Crystal	Space group	Method	Result
Ca2Rh3Mg	R-3m	PET-OMat-S (machine-learned potential)	volume of the unit cell (hexagonal axes) 342.1 Å³; number of atoms in the cell 18; volume per atom 19.01 Å³
LaBiO2S	P21/m, No. 11	HSE06	volume of the unit cell (Z = 2) 202.1 Å³
Ta2Mo	P4/mmm	SevenNet-l3i5 (machine-learned potential)	volume of the unit cell (Z = 2) 104.1 Å³; volume per atom 17.36 Å³
MoC	Cmcm	PET-MAD-S 1.6 (machine-learned potential)	volume of the unit cell 90.65 Å³; number of formula units Z 4
W2MoSi6	C222, No. 21	PET-OMAD-S (machine-learned potential)	volume of the unit cell 239.0 Å³; number of formula units Z 2
Pb2Nb2O3(SeO3)4	C2/c, No. 15	LAK	volume of the unit cell 1484 Å³; number of formula units Z 4; volume per atom 16.13 Å³
MgCuSn3P5	C2	r2SCAN+rVV10	volume of the unit cell (Z = 4) 932.4 Å³
V2AlC MAX phase	-	r2SCAN+rVV10	volume of the unit cell (8 atoms) 94.13 Å³; volume per atom 11.77 Å³
Mn4Co2Ga2B	I4/mmm, No. 139	r2SCAN	volume of the unit cell 221.0 Å³; number of formula units Z 2
La2ThAl	Cmcm	r2SCAN	volume of the unit cell 481.0 Å³; number of formula units Z 4
Ta5Ti3Si8	Cm, No. 8	HSE12s+SOC	volume of the unit cell (Z = 2) 474.0 Å³
ScAlSiO5	Pbca, No. 61	r2SCAN	volume of the unit cell (Z = 8) 807.0 Å³